Calculated properties

orthorhombic CaSbI [Fmmm, No. 69] was studied in LDA, where its cell volume (Z = 8) equals 740.2 Å³ and its volume per atom equals 30.84 Å³. monoclinic GeP [C2/m] was studied in PBEsol, where its unit cell volume (Z = 12) equals 470.9 Å³. Within HSE06, chalcopyrite LiGaTe2 is found to have a unit cell volume (Z = 4) of 480.8 Å³ and a volume per atom of 30.05 Å³. rhombohedral CdGa4As4Se [R3m, No. 160] was studied in HSE06, where its cell volume (hexagonal axes) equals 716.9 Å³ and its number of formula units Z equals 3. Within PBE, B2 KBr is found to have a cell volume V (Z = 1) of 65.96 Å³. rhombohedral ordered Cd0.4Zn0.6S0.8Se0.2 [R3m, No. 160] was studied in PET-OMAD-S (machine-learned potential), where its conventional cell volume (hexagonal axes, 30 atoms) equals 659.6 Å³. Within r2SCAN+rVV10, monoclinic Fr2Tl3Cl5 [C2/m, No. 12] is found to have a volume of the conventional unit cell of 735.8 Å³ and a number of atoms in the cell of 20. Within r2SCAN+D3(BJ), rhombohedral Sn3TeSe8 [R-3m, No. 166] is found to have a unit cell volume (hexagonal axes) of 970.0 Å³ and a number of formula units Z of 3. Within r²SCAN, hexagonal Na3Sr3GaP4 [P63mc, No. 186] is found to have a cell volume V (22 atoms) of 561.9 Å³. trigonal GaNO4 [P3221, No. 154] was studied in SevenNet-l3i5 (machine-learned potential), where its volume of the conventional unit cell (18 atoms) equals 192.3 Å³. hexagonal YIr2 [P63/mmc, No. 194] was studied in r²SCAN, where its volume of the conventional unit cell equals 213.7 Å³ and its number of formula units Z equals 4. Cs3PrAc2Se6 [C2/m] was studied in r2SCAN+rVV10, where its volume of the unit cell equals 889.0 Å³, its number of formula units Z equals 2 and its volume per atom equals 37.04 Å³. trigonal NbSeTe [P-3m1, No. 164] was studied in PBE+D3(BJ), where its volume of the unit cell (6 atoms) equals 140.3 Å³ and its volume per atom equals 23.39 Å³. Within PET-OMat-S (machine-learned potential), Hf3NbC2N2 [R-3m] is found to have a unit-cell volume (hexagonal axes, Z = 3) of 283.9 Å³. Li2Sc2NpS6 [C2/m] was studied in r²SCAN, where its volume of the unit cell equals 456.7 Å³ and its number of formula units Z equals 2. Within PET-OMat-S (machine-learned potential), CoCu [Amm2] is found to have a conventional cell volume of 136.1 Å³ and a number of atoms in the cell of 12. tetragonal Cs2CdGeO4 [I-4, No. 82] was studied in MACE-MPA-0 (machine-learned potential), where its cell volume (Z = 2) equals 329.3 Å³ and its volume per atom equals 20.58 Å³. Within r²SCAN, monoclinic Cu5Al [C2/m, No. 12] is found to have a volume of the unit cell (12 atoms) of 142.1 Å³. Within r²SCAN, cubic VW [Fd-3m, No. 227] is found to have a cell volume V (Z = 8) of 233.1 Å³. Within WC, monoclinic AgSbS [C2/m, No. 12] (remark: doubtful: it relaxed to a cell whose proportions differ from the given one's by over 8%) is found to have a cell volume V of 271.6 Å³ and a number of formula units Z of 4. tetragonal Tl2Ba2CuO6 [I4/mmm, No. 139] was studied in r²SCAN, where its unit cell volume equals 351.2 Å³, its number of formula units Z equals 2 and its volume per atom equals 15.96 Å³. L12 AuCu3 [Pm-3m, No. 221] was studied in PBEsol, where its unit cell volume equals 51.15 Å³ and its number of atoms in the cell equals 4. orthorhombic Fe2IrPd [Pmmm, No. 47] was studied in r²SCAN, where its cell volume (Z = 1) equals 54.24 Å³ and its volume per atom equals 13.56 Å³. Within r²SCAN, cubic Sc2WAl3 [P4332, No. 212] is found to have a unit cell volume of 434.9 Å³, a number of formula units Z of 4 and a volume per atom of 18.12 Å³. Within r2SCAN0, triclinic PtAl7F24 [P-1, No. 2] is found to have a unit-cell volume of 344.6 Å³ and a number of atoms in the cell of 32. Within r²SCAN, MnGa3 [P42/mnm] is found to have a unit-cell volume (Z = 4) of 265.4 Å³ and a volume per atom of 16.59 Å³. Within LDA, Ca8Co [Fm-3m] is found to have a volume of the conventional unit cell of 1211 Å³ and a number of atoms in the cell of 36. Within r2SCAN+D4, trigonal Ge2As2Te5 [P-3m1, No. 164] is found to have a volume of the unit cell (9 atoms) of 246.9 Å³. orthorhombic Sr3Mg4Si4 [Immm, No. 71] was studied in r²SCAN, where its volume of the unit cell equals 522.7 Å³, its number of atoms in the cell equals 22 and its volume per atom equals 23.76 Å³. Within r²SCAN, monoclinic Na2CuVO4 [Pc, No. 7] is found to have a unit-cell volume (Z = 2) of 213.3 Å³. Within r²SCAN, cubic CdPb3 [Pm-3m, No. 221] is found to have a unit cell volume (Z = 1) of 116.8 Å³. Within PBE, tetragonal LaPtGe [I41md, No. 109] is found to have a unit-cell volume (12 atoms) of 279.8 Å³ and a volume per atom of 23.32 Å³.